{"formula": "Tl6SeI4", "sg": "P4/mnc", "xc": "r2SCAN+rVV10", "V_zz at the Se nucleus [×10²¹ V/m²]": 3.62, "selenium electric field gradient (EFG) asymmetry parameter": 0.00, "V_zz at the I nucleus [×10²¹ V/m²]": 4.39, "iodine electric field gradient (EFG) asymmetry parameter": 0.72, "unsigned quadrupole coupling constant (QCC) of I [MHz]": 73.0, "highest nuclear quadrupole resonance frequency of iodine [MHz]": 20.2}
{"formula": "Sr2Ni5Ge4", "sg": "C2/m, no. 12", "xc": "r²SCAN", "elastic stiffness constant C46 [GPa]": -10.6}